DFT results

MgGeP2 (I-42d), P on Ge's site
functional: r2SCAN with HSE06 band edges
zero-phonon energy for hole capture at a centre of charge 0: 1.75 eV
structural relaxation energy after a defect of charge 0 captures a hole: 0.38 eV
average phonon energy ⟨ħω⟩ for hole trapping at a defect of charge 0: 29 meV
S (Huang–Rhys, lower bound) for h⁺ capture at q = 0: 13.2
classical activation energy for non-radiative capture of a hole by the defect with charge 0: 1.24 eV
emission maximum assuming radiative hole capture by a center of charge 0: 1.37 eV

molybdic oxide (MoO₃) (Pna2₁, no. 33), substitutional Ta on the Mo site
functional: r2SCAN with HSE06 band edges
zero-phonon energy for electron capture at a centre of charge 0: 2.16 eV
average vibrational quantum for electron capture by a centre of charge 0: 64 meV

WBa₂O₃F₄ (Cc, no. 9), substitutional La on the Ba site, 4a site at (0, 0.12, 0)
functional: r2SCAN with HSE06 band edges
remark: further charges may be stable
zero-phonon energy for hole capture at a centre of charge 0: 4.28 eV
structural relaxation energy after a defect of charge 0 captures a hole: 1.06 eV
average phonon energy ⟨ħω⟩ for hole trapping at a defect of charge 0: 80 meV
S (Huang–Rhys, lower bound) for h⁺ capture at q = 0: 13.1
classical activation energy for non-radiative capture of a hole by the defect with charge 0: 2.45 eV
emission maximum assuming radiative hole capture by a center of charge 0: 3.22 eV

ZrY₂CaO₆ (R3, no. 146), Y monovacancy, 3a site at (0, 0, 0.72)
functional: r2SCAN with HSE06 band edges
zero-phonon energy for electron capture at a centre of charge -2: 4.31 eV
reorganisation energy λ for electron capture by a centre of charge -2: 1.21 eV
average vibrational quantum for electron capture by a centre of charge -2: 49 meV
lower bound on the HR factor for electron capture at charge -2: 25.0
classical activation energy for non-radiative electron capture by a centre of charge -2: 1.98 eV
Eem (radiative e⁻ capture, initial charge -2): 3.10 eV

ordered CaZr₀.₅Ti₀.₅SiO₅ (P1̄, no. 2), Si monovacancy
functional: r2SCAN with HSE06 band edges
remark: further charges may be stable
zero-phonon energy for electron capture at a centre of charge -3: 2.47 eV
reorganisation energy λ for electron capture by a centre of charge -3: 1.32 eV
average vibrational quantum for electron capture by a centre of charge -3: 58 meV
lower bound on the HR factor for electron capture at charge -3: 22.8
classical activation energy for non-radiative electron capture by a centre of charge -3: 0.25 eV
Eem (radiative e⁻ capture, initial charge -3): 1.15 eV

W₂GaLiO₈ (P2/c, no. 13), substitutional N on the O site, 4g site at (0.39, 0.12, 0.91)
functional: r2SCAN with HSE06 band edges
remark: further charges may be stable
zero-phonon energy for electron capture at a centre of charge 0: 2.67 eV
reorganisation energy λ for electron capture by a centre of charge 0: 1.20 eV
average vibrational quantum for electron capture by a centre of charge 0: 59 meV
lower bound on the HR factor for electron capture at charge 0: 20.4
classical activation energy for non-radiative electron capture by a centre of charge 0: 0.45 eV
Eem (radiative e⁻ capture, initial charge 0): 1.47 eV

CdS (P63mc), interstitial Cd
functional: r2SCAN+rVV10 with HSE06 band edges
remark: further charges may be stable
zero-phonon energy for hole capture at a centre of charge +1: 1.76 eV
structural relaxation energy after a defect of charge +1 captures a hole: 0.40 eV
emission maximum assuming radiative hole capture by a center of charge +1: 1.37 eV
luminescence band width at 300 K for capture of a hole by the defect with charge +1: 0.35 eV

MgLa₂GeO₆ (R3̄, no. 148), Ge antisite on the Mg site
functional: r2SCAN with HSE06 band edges
zero-phonon energy for hole capture at a centre of charge 0: 3.92 eV
structural relaxation energy after a defect of charge 0 captures a hole: 1.24 eV
average phonon energy ⟨ħω⟩ for hole trapping at a defect of charge 0: 69 meV
S (Huang–Rhys, lower bound) for h⁺ capture at q = 0: 18.0
classical activation energy for non-radiative capture of a hole by the defect with charge 0: 1.45 eV
emission maximum assuming radiative hole capture by a center of charge 0: 2.68 eV

ordered CdGe₀.₅Si₀.₅P₂ (I4̄, no. 82), substitutional Sb on the Ge site
functional: r2SCAN with HSE06 band edges
zero-phonon energy for hole capture at a centre of charge 0: 1.52 eV
structural relaxation energy after a defect of charge 0 captures a hole: 0.26 eV
average phonon energy ⟨ħω⟩ for hole trapping at a defect of charge 0: 34 meV
S (Huang–Rhys, lower bound) for h⁺ capture at q = 0: 7.6
classical activation energy for non-radiative capture of a hole by the defect with charge 0: 1.54 eV
emission maximum assuming radiative hole capture by a center of charge 0: 1.26 eV

orthorhombic lanthanum tantalate, substitutional Cl on the O site, 4a site at (0, 0.09, 0.58)
functional: r2SCAN with HSE06 band edges
remark: further charges may be stable; The perfect crystal gains by a distortion that a defect or a carrier set off in another calculation, so it is probably unstable at 0 K, and these numbers are for the undistorted form
zero-phonon energy for hole capture at a centre of charge 0: 4.59 eV
structural relaxation energy after a defect of charge 0 captures a hole: 0.76 eV
average phonon energy ⟨ħω⟩ for hole trapping at a defect of charge 0: 75 meV
S (Huang–Rhys, lower bound) for h⁺ capture at q = 0: 10.1
classical activation energy for non-radiative capture of a hole by the defect with charge 0: 4.81 eV
emission maximum assuming radiative hole capture by a center of charge 0: 3.83 eV

potassium orthostannate (K₄SnO₄) (P1̄, no. 2), substitutional Al on the Sn site
functional: r2SCAN with HSE06 band edges
zero-phonon energy for electron capture at a centre of charge 0: 1.36 eV
reorganisation energy λ for electron capture by a centre of charge 0: 1.02 eV
average vibrational quantum for electron capture by a centre of charge 0: 53 meV
lower bound on the HR factor for electron capture at charge 0: 19.5
classical activation energy for non-radiative electron capture by a centre of charge 0: 0.03 eV

AgCu2PSe4 (I-42m), Ni on Cu's site
functional: r2SCAN with HSE06 band edges
zero-phonon energy for electron capture at a centre of charge +1: 0.74 eV
reorganisation energy λ for electron capture by a centre of charge +1: 0.12 eV
average vibrational quantum for electron capture by a centre of charge +1: 29 meV
lower bound on the HR factor for electron capture at charge +1: 4.2
classical activation energy for non-radiative electron capture by a centre of charge +1: 0.79 eV
Eem (radiative e⁻ capture, initial charge +1): 0.62 eV

Sr3W2O9 (C2/c), Tb on Sr's site, site 4e at 0 0.24 0.25
functional: r2SCAN with HSE06 band edges
remark: further charges may be stable
zero-phonon energy for hole capture at a centre of charge 0: 3.57 eV
structural relaxation energy after a defect of charge 0 captures a hole: 0.96 eV
average phonon energy ⟨ħω⟩ for hole trapping at a defect of charge 0: 74 meV
classical activation energy for non-radiative capture of a hole by the defect with charge 0: 1.76 eV
emission maximum assuming radiative hole capture by a center of charge 0: 2.60 eV
luminescence band width at 300 K for capture of a hole by the defect with charge 0: 0.67 eV

Cd₂SO₆H₂ (C2/c, no. 15), substitutional vanadium on the Cd site
functional: r2SCAN with HSE06 band edges
zero-phonon energy for electron capture at a centre of charge +2: 3.33 eV
reorganisation energy λ for electron capture by a centre of charge +2: 1.22 eV
average vibrational quantum for electron capture by a centre of charge +2: 101 meV
classical activation energy for non-radiative electron capture by a centre of charge +2: 0.91 eV
Eem (radiative e⁻ capture, initial charge +2): 2.11 eV
300 K emission peak width (FWHM) for capture of a CBM electron by the +2 charge state: 0.84 eV

anorpiment (diarsenic trisulfide), substitutional Se on the As site, crystallographic site 2i, (x, y, z) = (0.06, 0.14, 0.33)
functional: r2SCAN+rVV10 with HSE06 band edges
zero-phonon energy for electron capture at a centre of charge 0: 1.40 eV
reorganisation energy λ for electron capture by a centre of charge 0: 0.61 eV
average vibrational quantum for electron capture by a centre of charge 0: 22 meV
classical activation energy for non-radiative electron capture by a centre of charge 0: 0.25 eV
Eem (radiative e⁻ capture, initial charge 0): 0.79 eV
300 K emission peak width (FWHM) for capture of a CBM electron by the 0 charge state: 0.43 eV

chalcopyrite cadmium silicon phosphide, Cd monovacancy
functional: HSE06
remark: further charges may be stable
zero-phonon energy for electron capture at a centre of charge -1: 1.35 eV
reorganisation energy λ for electron capture by a centre of charge -1: 0.30 eV
average vibrational quantum for electron capture by a centre of charge -1: 36 meV
lower bound on the HR factor for electron capture at charge -1: 8.3
classical activation energy for non-radiative electron capture by a centre of charge -1: 0.93 eV
Eem (radiative e⁻ capture, initial charge -1): 1.05 eV

ZnDy₂S₄ (Pnma, no. 62), substitutional Li on the Zn site
functional: r2SCAN with HSE06 band edges
remark: further charges may be stable
zero-phonon energy for electron capture at a centre of charge 0: 2.92 eV
reorganisation energy λ for electron capture by a centre of charge 0: 0.64 eV
average vibrational quantum for electron capture by a centre of charge 0: 25 meV
lower bound on the HR factor for electron capture at charge 0: 25.4
classical activation energy for non-radiative electron capture by a centre of charge 0: 2.03 eV
Eem (radiative e⁻ capture, initial charge 0): 2.28 eV

ZnSr₂O₃ (Pnma, no. 62), substitutional N on the O site, Wyckoff position 4c at (0.02, 0.25, 0.4)
functional: r2SCAN with HSE06 band edges
zero-phonon energy for hole capture at a centre of charge -1: 2.24 eV
structural relaxation energy after a defect of charge -1 captures a hole: 0.74 eV
average phonon energy ⟨ħω⟩ for hole trapping at a defect of charge -1: 47 meV
S (Huang–Rhys, lower bound) for h⁺ capture at q = -1: 15.7
classical activation energy for non-radiative capture of a hole by the defect with charge -1: 0.76 eV
emission maximum assuming radiative hole capture by a center of charge -1: 1.50 eV

hafnium(IV) iodide (HfI₄) (C2/c, no. 15), substitutional Ta on the Hf site
functional: r2SCAN+rVV10 with HSE06 band edges
zero-phonon energy for electron capture at a centre of charge +1: 1.51 eV
reorganisation energy λ for electron capture by a centre of charge +1: 0.20 eV
average vibrational quantum for electron capture by a centre of charge +1: 19 meV
lower bound on the HR factor for electron capture at charge +1: 10.7
classical activation energy for non-radiative electron capture by a centre of charge +1: 2.19 eV
Eem (radiative e⁻ capture, initial charge +1): 1.32 eV

MoNb₂O₈ (P1, no. 1), substitutional N on the O site, 1a site at (0.24, 0.58, 0.63)
functional: r2SCAN with HSE06 band edges
remark: further charges may be stable
zero-phonon energy for electron capture at a centre of charge 0: 2.02 eV
reorganisation energy λ for electron capture by a centre of charge 0: 0.95 eV
average vibrational quantum for electron capture by a centre of charge 0: 86 meV
lower bound on the HR factor for electron capture at charge 0: 11.0
Eem (radiative e⁻ capture, initial charge 0): 1.08 eV

M-type holmium tantalate, substitutional Co on the Ta site
functional: r2SCAN with HSE06 band edges
zero-phonon energy for electron capture at a centre of charge -1: 3.31 eV
reorganisation energy λ for electron capture by a centre of charge -1: 0.89 eV
average vibrational quantum for electron capture by a centre of charge -1: 69 meV
lower bound on the HR factor for electron capture at charge -1: 12.9
classical activation energy for non-radiative electron capture by a centre of charge -1: 1.65 eV
Eem (radiative e⁻ capture, initial charge -1): 2.42 eV

Hg2GeO4 (Fddd), N on O's site
functional: r2SCAN+rVV10 with HSE06 band edges
zero-phonon energy for hole capture at a centre of charge -1: 1.72 eV
structural relaxation energy after a defect of charge -1 captures a hole: 0.52 eV
average phonon energy ⟨ħω⟩ for hole trapping at a defect of charge -1: 47 meV
S (Huang–Rhys, lower bound) for h⁺ capture at q = -1: 11.1
classical activation energy for non-radiative capture of a hole by the defect with charge -1: 0.69 eV
emission maximum assuming radiative hole capture by a center of charge -1: 1.20 eV

MgCu₂SiSe₄ (Pmn2₁, no. 31), substitutional Cr on the Mg site
functional: DD-RSH-CAM
zero-phonon energy for hole capture at a centre of charge -1: 2.20 eV
structural relaxation energy after a defect of charge -1 captures a hole: 0.15 eV
emission maximum assuming radiative hole capture by a center of charge -1: 2.05 eV

lead zirconium oxide (PbZrO₃) (Pbam, no. 55), O monovacancy, on the 4e position, fractional coordinates 0, 0, 0.3
functional: r2SCAN with HSE06 band edges
remark: further charges may be stable
zero-phonon energy for hole capture at a centre of charge 0: 2.65 eV
structural relaxation energy after a defect of charge 0 captures a hole: 0.80 eV
average phonon energy ⟨ħω⟩ for hole trapping at a defect of charge 0: 41 meV
classical activation energy for non-radiative capture of a hole by the defect with charge 0: 1.06 eV
emission maximum assuming radiative hole capture by a center of charge 0: 1.85 eV
luminescence band width at 300 K for capture of a hole by the defect with charge 0: 0.52 eV

wurtsalt ZrZnN₂, substitutional Co on the Zr site
functional: r2SCAN with HSE06 band edges
zero-phonon energy for electron capture at a centre of charge -1: 1.90 eV
reorganisation energy λ for electron capture by a centre of charge -1: 0.51 eV
average vibrational quantum for electron capture by a centre of charge -1: 63 meV
lower bound on the HR factor for electron capture at charge -1: 8.1
Eem (radiative e⁻ capture, initial charge -1): 1.38 eV

ordered Mg₀.₂Cd₀.₈Se (I4̄, no. 82), Mg monovacancy
functional: r2SCAN+rVV10 with HSE06 band edges
remark: further charges may be stable
zero-phonon energy for electron capture at a centre of charge -1: 0.90 eV
reorganisation energy λ for electron capture by a centre of charge -1: 0.48 eV
average vibrational quantum for electron capture by a centre of charge -1: 13 meV
lower bound on the HR factor for electron capture at charge -1: 36.5
classical activation energy for non-radiative electron capture by a centre of charge -1: 0.09 eV
Eem (radiative e⁻ capture, initial charge -1): 0.42 eV

yttrium scandate (YScO₃) (Pnma, no. 62), O monovacancy, 8d site (0.19, 0.57, 0.69)
functional: r2SCAN with HSE06 band edges
remark: further charges may be stable
zero-phonon energy for hole capture at a centre of charge +1: 3.25 eV
structural relaxation energy after a defect of charge +1 captures a hole: 1.12 eV
average phonon energy ⟨ħω⟩ for hole trapping at a defect of charge +1: 52 meV
S (Huang–Rhys, lower bound) for h⁺ capture at q = +1: 21.4
classical activation energy for non-radiative capture of a hole by the defect with charge +1: 1.02 eV
emission maximum assuming radiative hole capture by a center of charge +1: 2.13 eV

Mo₂Sr₅N₇ (P1̄, no. 2), substitutional S on the N site, crystallographic site 2i, (x, y, z) = (0.47, 0.35, 0.42)
functional: r2SCAN with HSE06 band edges
remark: further charges may be stable
zero-phonon energy for hole capture at a centre of charge 0: 1.27 eV
structural relaxation energy after a defect of charge 0 captures a hole: 0.52 eV
average phonon energy ⟨ħω⟩ for hole trapping at a defect of charge 0: 69 meV
S (Huang–Rhys, lower bound) for h⁺ capture at q = 0: 7.6
classical activation energy for non-radiative capture of a hole by the defect with charge 0: 0.27 eV
emission maximum assuming radiative hole capture by a center of charge 0: 0.75 eV

O1-nickel dioxide (P3̄m1, no. 164), substitutional Gd on the Ni site
functional: r2SCAN+rVV10 with HSE06 band edges
zero-phonon energy for hole capture at a centre of charge -1: 1.66 eV
structural relaxation energy after a defect of charge -1 captures a hole: 0.14 eV
average phonon energy ⟨ħω⟩ for hole trapping at a defect of charge -1: 25 meV
S (Huang–Rhys, lower bound) for h⁺ capture at q = -1: 5.6
classical activation energy for non-radiative capture of a hole by the defect with charge -1: 4.20 eV
emission maximum assuming radiative hole capture by a center of charge -1: 1.52 eV

InMg₂LiSe₄ (Pmn2₁, no. 31), Mg antisite on the In site
functional: r2SCAN+rVV10 with HSE06 band edges
remark: further charges may be stable
zero-phonon energy for electron capture at a centre of charge 0: 2.28 eV
reorganisation energy λ for electron capture by a centre of charge 0: 0.71 eV
average vibrational quantum for electron capture by a centre of charge 0: 28 meV
lower bound on the HR factor for electron capture at charge 0: 25.3
classical activation energy for non-radiative electron capture by a centre of charge 0: 0.87 eV
Eem (radiative e⁻ capture, initial charge 0): 1.57 eV

La₂SiO₄Se (Pbcm, no. 57), substitutional N on the O site, on the 8e position, fractional coordinates 0.45, 0.23, 0.62
functional: r2SCAN with HSE06 band edges
zero-phonon energy for electron capture at a centre of charge 0: 3.13 eV
reorganisation energy λ for electron capture by a centre of charge 0: 0.98 eV
average vibrational quantum for electron capture by a centre of charge 0: 25 meV
lower bound on the HR factor for electron capture at charge 0: 38.6
classical activation energy for non-radiative electron capture by a centre of charge 0: 1.18 eV
Eem (radiative e⁻ capture, initial charge 0): 2.15 eV

BiBO3 (P21/c), Bi vacancy
functional: r2SCAN with HSE06 band edges
zero-phonon energy for electron capture at a centre of charge -2: 3.10 eV
reorganisation energy λ for electron capture by a centre of charge -2: 1.47 eV
average vibrational quantum for electron capture by a centre of charge -2: 77 meV
classical activation energy for non-radiative electron capture by a centre of charge -2: 0.45 eV
Eem (radiative e⁻ capture, initial charge -2): 1.63 eV
300 K emission peak width (FWHM) for capture of a CBM electron by the -2 charge state: 0.83 eV